Simulation summary

Task: estimate the r2SCAN with HSE06 band edges result for O vacancy in Zn2Ti3O8 [P4332] (site 24e at 0.11 0.14 0.39) (remark: further charges may be stable).
Answer: zero phonon line (hole capture at charge 0) 3.30 eV, relaxation energy (hole capture at charge 0) 1.18 eV, mean phonon energy (hole capture at charge 0) 48 meV, lower bound on the Huang Rhys factor (hole capture at charge 0) 24.4, classical barrier to nonradiative capture (hole capture at charge 0) 0.96 eV and emission peak if radiative (hole capture at charge 0) 2.12 eV

Q: What does r2SCAN with HSE06 band edges give for S on Hg's site in Ag2HgSiS4 [I-42m] (remark: further charges may be stable)?
A: The zero phonon line (hole capture at charge -2) is 1.16 eV, the relaxation energy (hole capture at charge -2) is 0.22 eV, the mean phonon energy (hole capture at charge -2) is 37 meV, the lower bound on the Huang Rhys factor (hole capture at charge -2) is 5.9, the classical barrier to nonradiative capture (hole capture at charge -2) is 1.01 eV and the emission peak if radiative (hole capture at charge -2) is 0.94 eV.

Q: What does r2SCAN with HSE06 band edges give for a C-for-N substitution (CN) in Hf2N2O [P1, No. 1] (on the 1a site, fractional coordinates 0.5, 0.26, 0.03) (remark: further charges may be stable)?
A: The zero phonon line (electron capture at charge 0) is 2.11 eV, the relaxation energy (electron capture at charge 0) is 0.73 eV, the mean phonon energy (electron capture at charge 0) is 53 meV, the lower bound on the Huang Rhys factor (electron capture at charge 0) is 13.8 and the emission peak if radiative (electron capture at charge 0) is 1.39 eV.

Q: What does r2SCAN with HSE06 band edges give for a C-for-P substitution (CP) in defect zincblende P4Si3?
A: The zero phonon line (hole capture at charge -1) is 0.61 eV, the relaxation energy (hole capture at charge -1) is 0.18 eV, the mean phonon energy (hole capture at charge -1) is 43 meV, the lower bound on the Huang Rhys factor (hole capture at charge -1) is 4.2, the classical barrier to nonradiative capture (hole capture at charge -1) is 0.26 eV and the emission peak if radiative (hole capture at charge -1) is 0.43 eV.

Task: estimate the r2SCAN with HSE06 band edges result for a C-for-O substitution (CO) in laurionite-type HIOPb.
Answer: zero phonon line (electron capture at charge +1) 1.87 eV, relaxation energy (electron capture at charge +1) 0.94 eV, mean phonon energy (electron capture at charge +1) 49 meV, classical barrier to nonradiative capture (electron capture at charge +1) 0.23 eV, emission peak if radiative (electron capture at charge +1) 0.92 eV and emission width at 300 K (electron capture at charge +1) 0.59 eV

Q: What does r2SCAN with HSE06 band edges give for an interstitial H atom (H(i)) in F5LiTi [C2/c, No. 15]?
A: The zero phonon line (hole capture at charge 0) is 5.27 eV, the relaxation energy (hole capture at charge 0) is 0.82 eV, the mean phonon energy (hole capture at charge 0) is 77 meV, the lower bound on the Huang Rhys factor (hole capture at charge 0) is 10.6, the classical barrier to nonradiative capture (hole capture at charge 0) is 6.06 eV and the emission peak if radiative (hole capture at charge 0) is 4.46 eV.

Q: What does r2SCAN+rVV10 with HSE06 band edges give for a P vacancy (VP) in ordered InAs0.75P0.25 [Pmm2, No. 25]?
A: The zero phonon line (hole capture at charge -1) is 0.33 eV, the relaxation energy (hole capture at charge -1) is 0.20 eV, the mean phonon energy (hole capture at charge -1) is 15 meV, the lower bound on the Huang Rhys factor (hole capture at charge -1) is 13.9 and the classical barrier to nonradiative capture (hole capture at charge -1) is 0.02 eV.

Task: estimate the r2SCAN with HSE06 band edges result for a La-for-Ca substitution (LaCa) in Ba2CaO6Pd3 [Fmmm, No. 69] (remark: further charges may be stable).
Answer: zero phonon line (hole capture at charge 0) 1.96 eV

Task: estimate the r2SCAN with HSE06 band edges result for a Eu-for-Ca substitution (EuCa) in Ca3Ga2P4 [C2/c, No. 15] (reduced coordinates (0, 0.1, 0.25), position 4e).
Answer: zero phonon line (electron capture at charge +1) 1.51 eV, relaxation energy (electron capture at charge +1) 0.14 eV, emission peak if radiative (electron capture at charge +1) 1.38 eV and emission width at 300 K (electron capture at charge +1) 0.20 eV

Task: estimate the r2SCAN with HSE06 band edges result for a La-on-Ga antisite defect (LaGa) in GaLa2N3 [C2/c, No. 15].
Answer: zero phonon line (electron capture at charge +1) 1.85 eV, relaxation energy (electron capture at charge +1) 0.48 eV, mean phonon energy (electron capture at charge +1) 48 meV, lower bound on the Huang Rhys factor (electron capture at charge +1) 10.0, classical barrier to nonradiative capture (electron capture at charge +1) 0.98 eV and emission peak if radiative (electron capture at charge +1) 1.37 eV

Q: What does r2SCAN with HSE06 band edges give for a Mg-for-Cu substitution (Mg(Cu)) in sulvanite-type Cu3Se4V?
A: The zero phonon line (electron capture at charge +1) is 0.95 eV, the relaxation energy (electron capture at charge +1) is 0.05 eV, the emission peak if radiative (electron capture at charge +1) is 0.90 eV and the emission width at 300 K (electron capture at charge +1) is 0.12 eV.

Q: What does r2SCAN with HSE06 band edges give for a Mo-on-Sc antisite defect (MoSc) in CsMo2O8Sc [P-3m1, No. 164] (remark: further charges may be stable)?
A: The zero phonon line (electron capture at charge +2) is 2.99 eV, the relaxation energy (electron capture at charge +2) is 0.64 eV, the mean phonon energy (electron capture at charge +2) is 104 meV, the lower bound on the Huang Rhys factor (electron capture at charge +2) is 6.2, the classical barrier to nonradiative capture (electron capture at charge +2) is 2.14 eV and the emission peak if radiative (electron capture at charge +2) is 2.34 eV.